Q: What does Boltzmann equation in r2SCAN+U give for rhombohedral CoAl3O6 (R3) (temperature: 300, grain: 20)?
A: The mean lattice thermal conductivity at 300 K by the Boltzmann equation in r2SCAN+U is 35.54 W/(m K), the lattice thermal conductivity in its worst direction at 300 K by the Boltzmann equation in r2SCAN+U is 34.59 W/(m K), the ratio of the best direction's lattice thermal conductivity to the worst's at 300 K by the Boltzmann equation in r2SCAN+U is 1.08, the mean width of the phonons, as a share of their frequency, at 300 K by the Boltzmann equation in r2SCAN+U is 0.60 %, the share of the lattice thermal conductivity that is tunnelling between modes at 300 K by the Boltzmann equation in r2SCAN+U is 1.00 % and the mean lattice thermal conductivity in r2SCAN+U at 300 K in grains of 20 nm is 10.2 W/(m K).

Task: estimate the Boltzmann equation in r2SCAN+U+rVV10 result for 2H-BaNiO3 (P63/mmc) (temperature: 300).
Answer: mean lattice thermal conductivity at 300 K by the Boltzmann equation in r2SCAN+U 16.52 W/(m K), lattice thermal conductivity in its worst direction at 300 K by the Boltzmann equation in r2SCAN+U 2.87 W/(m K), ratio of the best direction's lattice thermal conductivity to the worst's at 300 K by the Boltzmann equation in r2SCAN+U 15.28, mean width of the phonons, as a share of their frequency, at 300 K by the Boltzmann equation in r2SCAN+U 1.63 % and share of the lattice thermal conductivity that is tunnelling between modes at 300 K by the Boltzmann equation in r2SCAN+U 2.03 %